1. ScIn<sub>3</sub> (I4/mmm): mBEEF cell volume 182.7 Å³, number of atoms in the cell 8, volume per atom 22.84 Å³
2. MgZrMn<sub>4</sub> (F-43m): hybrid DFT (HSE06) volume of the conventional unit cell 316.3 Å³, number of formula units Z 4
3. Sr2GaTaO6 (I4/m): r2SCAN+rVV10 cell volume V 243.0 Å³, number of atoms in the cell 20
4. GeHf<sub>2</sub>N<sub>4</sub> (P2<sub>1</sub>/m): PET-MAD-S 1.6 (machine-learned potential) unit cell volume (14 atoms) 205.3 Å³
5. PbZn11Mo12O48 (C2): r2SCANh unit cell volume 1604 Å³, number of atoms in the cell 144
6. Al<sub>2</sub>Ga<sub>2</sub>P<sub>3</sub>As (Cm): DFT-PBEsol unit cell volume 333.9 Å³, number of atoms in the cell 16
7. Zr<sub>4</sub>AlGe (I422): SCAN+rVV10 conventional cell volume (12 atoms) 242.3 Å³
8. Y5RuSi2 (Pbam): DFT (r2SCAN) volume of the unit cell (Z = 2) 394.4 Å³
9. HfZrW<sub>2</sub>N<sub>4</sub> (I-4m2): DFT-PBEsol unit-cell volume 171.4 Å³, number of formula units Z 2
10. MgAgAs-type TiPtGe: mBEEF volume of the unit cell (Z = 4) 206.9 Å³
11. hexagonal diamond tin: GFN1-xTB (tight binding) unit cell volume 138.1 Å³, number of atoms in the cell 4, volume per atom 34.53 Å³
12. TaRh2Al (P4/mmm): rev-vdW-DF2 unit cell volume (4 atoms) 57.95 Å³